[r2SCAN+rVV10] (ZnO)0.385(SnO2)0.373(In2O3)0.18(Ga2O3)0.062 glass (remark: a learned potential made the glass; this method failed its lab check; its conductivities tend to be low): AF thermal conductivity at 600 K = 0.927 W/(m K)
[r2SCAN+rVV10] (Bi2O3)0.282(TeO2)0.718 glass (remark: a learned potential made the glass; this method failed its lab check; its conductivities tend to be low): AF thermal conductivity at 600 K = 0.527 W/(m K)
[r2SCAN+rVV10] amorphous AlNbOx (Al:Nb = 56:44) (remark: a learned potential made the glass; this method failed its lab check; its conductivities tend to be low): AF thermal conductivity at 100 K = 0.438 W/(m K), AF thermal conductivity at 150 K = 0.639 W/(m K), AF thermal conductivity at 200 K = 0.788 W/(m K), AF thermal conductivity at 250 K = 0.898 W/(m K), AF thermal conductivity at 400 K = 1.09 W/(m K), AF thermal conductivity at 500 K = 1.15 W/(m K)
[r2SCAN+rVV10] Al0.79Zr0.21O1.07N0.357 glass (remark: a learned potential made the glass; this method failed its lab check; its conductivities tend to be low): AF thermal conductivity at 600 K = 1.56 W/(m K)
[r2SCAN+rVV10] amorphous Zn49In35Ga16 oxide (remark: a learned potential made the glass; this method failed its lab check; its conductivities tend to be low): AF thermal conductivity at 100 K = 0.465 W/(m K), AF thermal conductivity at 150 K = 0.601 W/(m K), AF thermal conductivity at 200 K = 0.692 W/(m K), AF thermal conductivity at 250 K = 0.754 W/(m K), AF thermal conductivity at 400 K = 0.846 W/(m K), AF thermal conductivity at 500 K = 0.873 W/(m K)
[r2SCAN+rVV10] amorphous Si60Mg40 oxynitride with 46% N (remark: a learned potential made the glass; this method failed its lab check; its conductivities tend to be low): AF thermal conductivity at 600 K = 1.44 W/(m K)
[r2SCAN+rVV10] (La2O3)0.258(SiO2)0.503(ZrO2)0.239 glass (remark: a learned potential made the glass; this method failed its lab check; its conductivities tend to be low): AF thermal conductivity at 100 K = 0.365 W/(m K), AF thermal conductivity at 150 K = 0.483 W/(m K), AF thermal conductivity at 200 K = 0.562 W/(m K), AF thermal conductivity at 250 K = 0.617 W/(m K), AF thermal conductivity at 400 K = 0.709 W/(m K), AF thermal conductivity at 500 K = 0.740 W/(m K)
[r2SCAN+rVV10] amorphous Hf55Ti30Y15 oxide (remark: a learned potential made the glass; this method failed its lab check; its conductivities tend to be low): AF thermal conductivity at 100 K = 0.406 W/(m K), AF thermal conductivity at 150 K = 0.574 W/(m K), AF thermal conductivity at 200 K = 0.703 W/(m K), AF thermal conductivity at 250 K = 0.797 W/(m K), AF thermal conductivity at 400 K = 0.951 W/(m K), AF thermal conductivity at 500 K = 0.999 W/(m K)
[r2SCAN+rVV10] Hf0.59La0.32Sr0.09O1.065N0.457 glass (remark: a learned potential made the glass; this method failed its lab check; its conductivities tend to be low): AF thermal conductivity at 100 K = 0.394 W/(m K), AF thermal conductivity at 150 K = 0.518 W/(m K), AF thermal conductivity at 200 K = 0.607 W/(m K), AF thermal conductivity at 250 K = 0.669 W/(m K), AF thermal conductivity at 400 K = 0.766 W/(m K), AF thermal conductivity at 500 K = 0.796 W/(m K)
[r2SCAN+rVV10] (Al2O3)0.515(BaO)0.485 glass (remark: a learned potential made the glass; this method failed its lab check; its conductivities tend to be low): AF thermal conductivity at 600 K = 0.839 W/(m K)
[r2SCAN+rVV10] amorphous Zr0.67Si0.33OxNy (N/(N+O) = 0.22) (remark: a learned potential made the glass; this method failed its lab check; its conductivities tend to be low): AF thermal conductivity at 600 K = 1.07 W/(m K)
[r2SCAN+rVV10] (In2O3)0.709(SiO2)0.171(WO3)0.12 glass (remark: a learned potential made the glass; this method failed its lab check; its conductivities tend to be low): AF thermal conductivity at 100 K = 0.399 W/(m K), AF thermal conductivity at 150 K = 0.517 W/(m K), AF thermal conductivity at 200 K = 0.597 W/(m K), AF thermal conductivity at 250 K = 0.652 W/(m K), AF thermal conductivity at 400 K = 0.735 W/(m K), AF thermal conductivity at 500 K = 0.760 W/(m K)
[r2SCAN+rVV10] H50B20N18C12 glass (2.376 g/cc) (remark: a learned potential made the glass; the glass is under strong stress; this method failed its lab check; its conductivities tend to be low): AF thermal conductivity at 100 K = 0.437 W/(m K), AF thermal conductivity at 150 K = 0.763 W/(m K), AF thermal conductivity at 200 K = 1.05 W/(m K), AF thermal conductivity at 250 K = 1.29 W/(m K), AF thermal conductivity at 400 K = 1.81 W/(m K), AF thermal conductivity at 500 K = 2.03 W/(m K)
[r2SCAN+rVV10] (Al2O3)0.408(TiO2)0.592 glass (remark: a learned potential made the glass; this method failed its lab check; its conductivities tend to be low): AF thermal conductivity at 600 K = 1.69 W/(m K)
[r2SCAN+rVV10] amorphous Ti10Te90 oxide (remark: a learned potential made the glass; this method failed its lab check; its conductivities tend to be low): AF thermal conductivity at 600 K = 0.591 W/(m K)
[r2SCAN+rVV10] (SnO2)0.5(SiO2)0.3(GeO2)0.2 glass (remark: a learned potential made the glass; this method failed its lab check; its conductivities tend to be low): AF thermal conductivity at 100 K = 0.357 W/(m K), AF thermal conductivity at 150 K = 0.463 W/(m K), AF thermal conductivity at 200 K = 0.531 W/(m K), AF thermal conductivity at 250 K = 0.578 W/(m K), AF thermal conductivity at 400 K = 0.655 W/(m K), AF thermal conductivity at 500 K = 0.681 W/(m K)